Q: What does DFT-r2SCAN give for TiN (space group P-6m2)?
A: The unit cell volume (2 atoms) is 19.65 Å³.